Simulation summary

According to PET-MAD-S 1.6+D3(BJ) (machine-learned potential), tetragonal ordered CaS$_{0.5}$Se$_{0.5}$ [#123] has an atomic volume of 24.2 Å3/atom.